Computed values

We ran r²SCAN on Ti2PtCu intermetallic (I4/mmm) and found that its partial DOS of Ti 3d states at E_F per eV and Ti atom is 1.10, its partial DOS of Pt 5d states at E_F per eV and Pt atom is 0.42 and its partial DOS of Cu 3d states at E_F per eV and Cu atom is 0.21.

When Mg16AuAl12 (Cm) is calculated with r²SCAN, the partial DOS of Au 5d states at E_F per eV and Au atom is 0.068 and the partial DOS of Al 3p states at E_F per eV and Al atom is 0.33.

When CrRh2Ir5 intermetallic (I4/mmm) is calculated with r²SCAN, the partial DOS of Cr 3d states at E_F per eV and Cr atom is 0.71, the partial DOS of Rh 4d states at E_F per eV and Rh atom is 1.04 and the partial DOS of Ir 5d states at E_F per eV and Ir atom is 0.79.

We ran r²SCAN on lanthanum zinc nitride (La2Zn2N3) (C2/m) and found that its partial DOS of La 5d states at E_F per eV and La atom is 0.12, its partial DOS of La 4f states at E_F per eV and La atom is 0.036, its partial DOS of Zn 3d states at E_F per eV and Zn atom is 0.010 and its partial DOS of N 2p states at E_F per eV and N atom is 0.12.

When barium silver nitride (Ba6Ag16N) (Im-3m) is calculated with r²SCAN, the partial DOS of Ba 5d states at E_F per eV and Ba atom is 0.37, the partial DOS of Ag 4d states at E_F per eV and Ag atom is 0.029 and the partial DOS of N 2p states at E_F per eV and N atom is 0.11.

When YAuIn2 intermetallic (I4/mmm) is calculated with r²SCAN, the partial DOS of Y 4d states at E_F per eV and Y atom is 0.44, the partial DOS of Au 5d states at E_F per eV and Au atom is 0.065, the partial DOS of In 5s states at E_F per eV and In atom is 0.086 and the partial DOS of In 5p states at E_F per eV and In atom is 0.26.

When gadolinium copper antimonide (GdCuSb2) (P4/nmm) is calculated with r²SCAN, the partial DOS of Gd 5d states at E_F per eV and Gd atom is 0.22, the partial DOS of Gd 4f states at E_F per eV and Gd atom is 0.071, the partial DOS of Cu 3d states at E_F per eV and Cu atom is 0.098, the partial DOS of Sb 5s states at E_F per eV and Sb atom is 0.024 and the partial DOS of Sb 5p states at E_F per eV and Sb atom is 0.35.

We ran r²SCAN on ordered CaCu2Ge0.5Si0.5 (P-3m1) and found that its partial DOS of Ca 3d states at E_F per eV and Ca atom is 0.35, its partial DOS of Cu 3d states at E_F per eV and Cu atom is 0.080, its partial DOS of Ge 4s states at E_F per eV and Ge atom is 0.029, its partial DOS of Ge 4p states at E_F per eV and Ge atom is 0.30 and its partial DOS of Si 3p states at E_F per eV and Si atom is 0.32.